First-principles data

r2SCAN meta-GGA predicts that MgAgZnGa₂ (space group Cmcm) has a 11 component of the elastic stiffness tensor in Voigt notation of 123 GPa, a 12 component of the elastic stiffness tensor in Voigt notation of 42.0 GPa, a 13 component of the elastic stiffness tensor in Voigt notation of 54.2 GPa, a 22 component of the elastic stiffness tensor in Voigt notation of 108 GPa, a 23 component of the elastic stiffness tensor in Voigt notation of 54.1 GPa and a 33 component of the elastic stiffness tensor in Voigt notation of 101 GPa.
r²SCAN+rVV10 gives RbSrCl₃ (space group Pm3̄m) a 11 component of the elastic stiffness tensor in Voigt notation of 61.0 GPa, a 12 component of the elastic stiffness tensor in Voigt notation of 5.9 GPa and a 44 component of the elastic stiffness tensor in Voigt notation of 5.4 GPa.
r2SCAN meta-GGA predicts that BaMgAgAs2 (space group I-4m2) has a 11 component of the elastic stiffness tensor in Voigt notation of 98.9 GPa, a 12 component of the elastic stiffness tensor in Voigt notation of 24.1 GPa, a 13 component of the elastic stiffness tensor in Voigt notation of 40.1 GPa, a 33 component of the elastic stiffness tensor in Voigt notation of 52.7 GPa, a 44 component of the elastic stiffness tensor in Voigt notation of 22.9 GPa and a 66 component of the elastic stiffness tensor in Voigt notation of 22.6 GPa.
r2SCAN meta-GGA predicts that Sc₃HfP₄ (space group Cmmm) has a 44 component of the elastic stiffness tensor in Voigt notation of 64.9 GPa, a 55 component of the elastic stiffness tensor in Voigt notation of 110 GPa and a 66 component of the elastic stiffness tensor in Voigt notation of 64.9 GPa.
r2SCAN meta-GGA gives Sr3Zn4Al4 (space group I-43m) a 11 component of the elastic stiffness tensor in Voigt notation of 108 GPa, a 12 component of the elastic stiffness tensor in Voigt notation of 20.5 GPa and a 44 component of the elastic stiffness tensor in Voigt notation of 21.1 GPa.
r2SCAN meta-GGA gives Ca₃MgGa₂ (space group P4/mmm) a 11 component of the elastic stiffness tensor in Voigt notation of 52.5 GPa, a 12 component of the elastic stiffness tensor in Voigt notation of 25.5 GPa, a 13 component of the elastic stiffness tensor in Voigt notation of 28.4 GPa, a 33 component of the elastic stiffness tensor in Voigt notation of 43.3 GPa, a 44 component of the elastic stiffness tensor in Voigt notation of 39.4 GPa and a 66 component of the elastic stiffness tensor in Voigt notation of 31.0 GPa.
r2SCAN meta-GGA predicts that SrPdZnGe₂ (space group I4̄m2) has a 11 component of the elastic stiffness tensor in Voigt notation of 138 GPa, a 12 component of the elastic stiffness tensor in Voigt notation of 33.6 GPa, a 13 component of the elastic stiffness tensor in Voigt notation of 57.9 GPa, a 33 component of the elastic stiffness tensor in Voigt notation of 134 GPa, a 44 component of the elastic stiffness tensor in Voigt notation of 39.6 GPa and a 66 component of the elastic stiffness tensor in Voigt notation of 28.0 GPa.
r2SCAN meta-GGA predicts that Ta₃SiC₂ (space group P6₃/mmc) has a 11 component of the elastic stiffness tensor in Voigt notation of 351 GPa, a 12 component of the elastic stiffness tensor in Voigt notation of 210 GPa, a 13 component of the elastic stiffness tensor in Voigt notation of 229 GPa, a 33 component of the elastic stiffness tensor in Voigt notation of 344 GPa and a 44 component of the elastic stiffness tensor in Voigt notation of 192 GPa.
r2SCAN meta-GGA predicts that Y2Pt4Ga3Ge (space group P-4m2) has a 11 component of the elastic stiffness tensor in Voigt notation of 193 GPa, a 12 component of the elastic stiffness tensor in Voigt notation of 109 GPa, a 13 component of the elastic stiffness tensor in Voigt notation of 132 GPa, a 33 component of the elastic stiffness tensor in Voigt notation of 200 GPa, a 44 component of the elastic stiffness tensor in Voigt notation of 53.3 GPa and a 66 component of the elastic stiffness tensor in Voigt notation of 48.5 GPa.
r2SCAN meta-GGA gives Ca₆LaZn₂ (space group C2/m) a 11 component of the elastic stiffness tensor in Voigt notation of 44.9 GPa, a 12 component of the elastic stiffness tensor in Voigt notation of 13.6 GPa, a 13 component of the elastic stiffness tensor in Voigt notation of 11.1 GPa, a 22 component of the elastic stiffness tensor in Voigt notation of 44.3 GPa, a 23 component of the elastic stiffness tensor in Voigt notation of 12.9 GPa and a 33 component of the elastic stiffness tensor in Voigt notation of 43.3 GPa.
r2SCAN meta-GGA predicts that V₂CoIr₂CuAl₂ (space group P4̄m2) has a 11 component of the elastic stiffness tensor in Voigt notation of 369 GPa, a 12 component of the elastic stiffness tensor in Voigt notation of 96.3 GPa, a 13 component of the elastic stiffness tensor in Voigt notation of 198 GPa, a 33 component of the elastic stiffness tensor in Voigt notation of 267 GPa, a 44 component of the elastic stiffness tensor in Voigt notation of 140 GPa and a 66 component of the elastic stiffness tensor in Voigt notation of 36.9 GPa.
r2SCAN meta-GGA gives Rb₂LaNb₂O₇Cl (space group P4/mmm) a 11 component of the elastic stiffness tensor in Voigt notation of 185 GPa, a 12 component of the elastic stiffness tensor in Voigt notation of 5.8 GPa, a 13 component of the elastic stiffness tensor in Voigt notation of 31.7 GPa, a 33 component of the elastic stiffness tensor in Voigt notation of 75.1 GPa, a 44 component of the elastic stiffness tensor in Voigt notation of 13.1 GPa and a 66 component of the elastic stiffness tensor in Voigt notation of 47.6 GPa.
r2SCAN meta-GGA predicts that Nb₂CS MAX phase has a 11 component of the elastic stiffness tensor in Voigt notation of 299 GPa, a 12 component of the elastic stiffness tensor in Voigt notation of 108 GPa, a 13 component of the elastic stiffness tensor in Voigt notation of 160 GPa, a 33 component of the elastic stiffness tensor in Voigt notation of 330 GPa and a 44 component of the elastic stiffness tensor in Voigt notation of 119 GPa.
r²SCAN+rVV10 gives MgAl₂Cl₈ (space group C2/c) a 44 component of the elastic stiffness tensor in Voigt notation of 8.1 GPa, a 55 component of the elastic stiffness tensor in Voigt notation of 11.7 GPa, a 66 component of the elastic stiffness tensor in Voigt notation of 7.4 GPa, a 15 component of the elastic stiffness tensor in Voigt notation of -7.9 GPa, a 25 component of the elastic stiffness tensor in Voigt notation of -0.7 GPa and a 35 component of the elastic stiffness tensor in Voigt notation of -5.1 GPa.
r2SCAN meta-GGA predicts that Eu₃Ni₁₃B₂ (space group P6/mmm) has a 11 component of the elastic stiffness tensor in Voigt notation of 224 GPa, a 12 component of the elastic stiffness tensor in Voigt notation of 93.7 GPa, a 13 component of the elastic stiffness tensor in Voigt notation of 102 GPa, a 33 component of the elastic stiffness tensor in Voigt notation of 281 GPa and a 44 component of the elastic stiffness tensor in Voigt notation of 71.4 GPa.
r2SCAN meta-GGA predicts that Ce₂Co₃Ge₅ (space group Ibam) has a 44 component of the elastic stiffness tensor in Voigt notation of 84.1 GPa, a 55 component of the elastic stiffness tensor in Voigt notation of 63.9 GPa and a 66 component of the elastic stiffness tensor in Voigt notation of 85.0 GPa.
r²SCAN+rVV10 predicts that Cu₂Se (space group C2/m) has a 44 component of the elastic stiffness tensor in Voigt notation of 8.3 GPa, a 55 component of the elastic stiffness tensor in Voigt notation of 11.8 GPa, a 66 component of the elastic stiffness tensor in Voigt notation of 43.4 GPa, a 15 component of the elastic stiffness tensor in Voigt notation of 13.1 GPa, a 25 component of the elastic stiffness tensor in Voigt notation of -8.3 GPa and a 35 component of the elastic stiffness tensor in Voigt notation of 0.4 GPa.
r²SCAN+rVV10 predicts that C₈H₁₀Cd₂N₄O₁₀S (space group P1̄) has a 11 component of the elastic stiffness tensor in Voigt notation of 59.1 GPa, a 12 component of the elastic stiffness tensor in Voigt notation of 8.9 GPa, a 13 component of the elastic stiffness tensor in Voigt notation of 13.6 GPa, a 22 component of the elastic stiffness tensor in Voigt notation of 31.3 GPa, a 23 component of the elastic stiffness tensor in Voigt notation of 19.9 GPa and a 33 component of the elastic stiffness tensor in Voigt notation of 65.3 GPa.
r2SCAN meta-GGA predicts that NdMgPt (space group P6̄2m) has a 11 component of the elastic stiffness tensor in Voigt notation of 108 GPa, a 12 component of the elastic stiffness tensor in Voigt notation of 65.6 GPa, a 13 component of the elastic stiffness tensor in Voigt notation of 72.0 GPa, a 33 component of the elastic stiffness tensor in Voigt notation of 113 GPa and a 44 component of the elastic stiffness tensor in Voigt notation of 31.8 GPa.
r²SCAN+U and HSE06 gives NiCoP₂O₇ (space group C2) a 11 component of the elastic stiffness tensor in Voigt notation of 249 GPa, a 12 component of the elastic stiffness tensor in Voigt notation of 77.2 GPa, a 13 component of the elastic stiffness tensor in Voigt notation of 106 GPa, a 22 component of the elastic stiffness tensor in Voigt notation of 234 GPa, a 23 component of the elastic stiffness tensor in Voigt notation of 133 GPa and a 33 component of the elastic stiffness tensor in Voigt notation of 230 GPa.
r2SCAN meta-GGA gives Pt₅Ge₂ (space group C2/c) a 44 component of the elastic stiffness tensor in Voigt notation of 61.5 GPa, a 55 component of the elastic stiffness tensor in Voigt notation of 42.8 GPa, a 66 component of the elastic stiffness tensor in Voigt notation of 48.8 GPa, a 15 component of the elastic stiffness tensor in Voigt notation of 33.3 GPa, a 25 component of the elastic stiffness tensor in Voigt notation of 7.6 GPa and a 35 component of the elastic stiffness tensor in Voigt notation of 10.6 GPa.
r2SCAN meta-GGA gives Ba(AsF₆)F (space group P1̄) a 11 component of the elastic stiffness tensor in Voigt notation of 75.0 GPa, a 12 component of the elastic stiffness tensor in Voigt notation of 17.6 GPa, a 13 component of the elastic stiffness tensor in Voigt notation of 12.2 GPa, a 22 component of the elastic stiffness tensor in Voigt notation of 59.8 GPa, a 23 component of the elastic stiffness tensor in Voigt notation of 22.6 GPa and a 33 component of the elastic stiffness tensor in Voigt notation of 46.8 GPa.
r2SCAN meta-GGA gives Sc₅SbSe₄ (space group Immm) a 11 component of the elastic stiffness tensor in Voigt notation of 139 GPa, a 12 component of the elastic stiffness tensor in Voigt notation of 26.9 GPa, a 13 component of the elastic stiffness tensor in Voigt notation of 81.8 GPa, a 22 component of the elastic stiffness tensor in Voigt notation of 196 GPa, a 23 component of the elastic stiffness tensor in Voigt notation of 27.0 GPa and a 33 component of the elastic stiffness tensor in Voigt notation of 140 GPa.
r²SCAN+U gives Cu₄MnCl₆F (space group F4̄3m) a 11 component of the elastic stiffness tensor in Voigt notation of 50.2 GPa, a 12 component of the elastic stiffness tensor in Voigt notation of 42.1 GPa and a 44 component of the elastic stiffness tensor in Voigt notation of 14.5 GPa.
r²SCAN+rVV10 gives La₄As₃S (space group Cmmm) a 44 component of the elastic stiffness tensor in Voigt notation of 31.7 GPa, a 55 component of the elastic stiffness tensor in Voigt notation of 75.7 GPa and a 66 component of the elastic stiffness tensor in Voigt notation of 31.3 GPa.
r2SCAN meta-GGA gives DyFe4Si2 (space group Pnnm) a 44 component of the elastic stiffness tensor in Voigt notation of 59.6 GPa, a 55 component of the elastic stiffness tensor in Voigt notation of 117 GPa and a 66 component of the elastic stiffness tensor in Voigt notation of 90.5 GPa.
r2SCAN meta-GGA predicts that LaTiTaO₆ (space group C2) has a 11 component of the elastic stiffness tensor in Voigt notation of 178 GPa, a 12 component of the elastic stiffness tensor in Voigt notation of 67.6 GPa, a 13 component of the elastic stiffness tensor in Voigt notation of 101 GPa, a 22 component of the elastic stiffness tensor in Voigt notation of 227 GPa, a 23 component of the elastic stiffness tensor in Voigt notation of 129 GPa and a 33 component of the elastic stiffness tensor in Voigt notation of 237 GPa.
r2SCAN meta-GGA predicts that ordered Zr₁.₅Ti₀.₅Sb (space group Immm) has a 11 component of the elastic stiffness tensor in Voigt notation of 150 GPa, a 12 component of the elastic stiffness tensor in Voigt notation of 94.8 GPa, a 13 component of the elastic stiffness tensor in Voigt notation of 77.5 GPa, a 22 component of the elastic stiffness tensor in Voigt notation of 154 GPa, a 23 component of the elastic stiffness tensor in Voigt notation of 95.2 GPa and a 33 component of the elastic stiffness tensor in Voigt notation of 213 GPa.
r2SCAN meta-GGA predicts that sanguite (KCuCl₃) has a 46 component of the elastic stiffness tensor in Voigt notation of 3.7 GPa.
r2SCAN meta-GGA gives Y₇Cu₂Te₂ (space group Imm2) a 44 component of the elastic stiffness tensor in Voigt notation of 28.7 GPa, a 55 component of the elastic stiffness tensor in Voigt notation of 31.5 GPa and a 66 component of the elastic stiffness tensor in Voigt notation of 44.6 GPa.
r2SCAN meta-GGA predicts that Sc₃AlGe₂ (space group Immm) has a 11 component of the elastic stiffness tensor in Voigt notation of 169 GPa, a 12 component of the elastic stiffness tensor in Voigt notation of 67.4 GPa, a 13 component of the elastic stiffness tensor in Voigt notation of 27.4 GPa, a 22 component of the elastic stiffness tensor in Voigt notation of 178 GPa, a 23 component of the elastic stiffness tensor in Voigt notation of 45.3 GPa and a 33 component of the elastic stiffness tensor in Voigt notation of 213 GPa.
r2SCAN meta-GGA gives Y2Pt2Zn (space group Immm) a 44 component of the elastic stiffness tensor in Voigt notation of 23.4 GPa, a 55 component of the elastic stiffness tensor in Voigt notation of 31.0 GPa and a 66 component of the elastic stiffness tensor in Voigt notation of 53.9 GPa.